## BiNiPaO6 in P312
r2SCAN+U results
distance to the convex hull: 61 meV atom⁻¹
crystal density: 8.45 g/cc
formation energy E_f calculated with spin–orbit coupling (SOC): -2.139 eV atom⁻¹

## La2Au4ZnAl3 in P-4m2
DFT (r2SCAN) results
ε2^inter(0.5 eV): 83
ε2^inter(0.75 eV): 43
ε2^inter(1 eV): 31
ε2^inter(1.25 eV): 27
ε2^inter(1.5 eV): 19
ε2^inter(2 eV): 13

## anatase titanium dioxide in #141, (001) in-plane biaxial strain of +1.6%
DFT (LDA) results
strain energy Es: 5.453 meV atom⁻¹
average in-plane stress (tensile positive): 5.067 GPa

## Sr8Sn2Si in C2/m
DFT (r2SCAN) results
elastic stiffness constant C11: 30.4 GPa
elastic stiffness constant C12: 17.8 GPa
elastic stiffness constant C13: 14.8 GPa
elastic stiffness constant C22: 49.0 GPa
elastic stiffness constant C23: 16.5 GPa
elastic stiffness constant C33: 34.8 GPa

## lead iodate in #60
r2SCAN+rVV10 results
c-axis hole effective mass: 1.4 m₀
m*h,b: 3.1 m₀
hole mass along the a-axis: 5.7 m₀

## LaIrZn₂Al in #44
DFT (r2SCAN) results
elastic stiffness constant C11: 131 GPa
elastic stiffness constant C12: 59.6 GPa
elastic stiffness constant C13: 87.4 GPa
elastic stiffness constant C22: 130 GPa
elastic stiffness constant C23: 77.0 GPa
elastic stiffness constant C33: 141 GPa

## F-43m ZnTe(111)B on P-3m1 Ge2Sb2Te5(0001)
r2SCAN+rVV10 with HSE06 band edges results
barrier height for holes going from the film to the substrate: 0.320 eV
barrier height for electrons going from the substrate to the film: 2.02 eV

## PtGeO₄ in #12, n-type conduction
r2SCAN+SOC results
S (300 K, doping 1e+18 cm⁻³): -483 μV/K
S (300 K, doping 1e+19 cm⁻³): -288 μV/K
S (300 K, doping 1e+20 cm⁻³): -118 μV/K
S (300 K, doping 1e+21 cm⁻³): -59 μV/K

## TiCo₂Rh in #123
PBEsol+DMFT results
maximum long-time d-shell magnetic moment in the paramagnetic phase: 0.370 μ_B
largest instantaneous d-electron local moment: 1.595 μ_B
mass enhancement factor: 1.554

## Zr₂FeSi in #38
DFT (r2SCAN) results
formation energy from the elements: -0.5 eV atom⁻¹

## Na₃PaPu₂N₆ in #12
DFT (r2SCAN) results
largest sphere-integrated spin magnetisation: 3.10 μ_B

## Al₂Te₃Se₂ in #8
r2SCAN+D4 results
εs: 21

## Ti₂Au₂C in #166
hybrid DFT (HSE06) results
remark: without LO-TO splitting
highest optical phonon frequency at Γ: 676 cm-1

## BaAg₂Sn₂ in #139
DFT (r2SCAN) results
thermal expansion coefficient along the a axis at 300 K: 23.0 ×10⁻⁶ K⁻¹
linear thermal expansion coefficient αb at 300 K: 23.0 ×10⁻⁶ K⁻¹
linear thermal expansion coefficient along the c axis at 300 K: 5.4 ×10⁻⁶ K⁻¹

## LiTmSiO₄ in #62
DFT (r2SCAN) results
remark: 4f levels left out
distance to the convex hull: 9 meV atom⁻¹
crystal density: 5.48 g/cc

## CoVSe₃ in #40
r2SCAN+rVV10 shifted to the HSE06 gap results
calculated absorption threshold measured from the band-gap energy: 0.00 eV
photon energy at which the direct absorption coefficient reaches 10 μm⁻¹: 1.00 eV
direct contribution to the absorption coefficient at 589 nm: 44 per μm
limiting efficiency of a 0.5-micrometre-thick solar cell based on the direct absorption spectrum: 31.1 %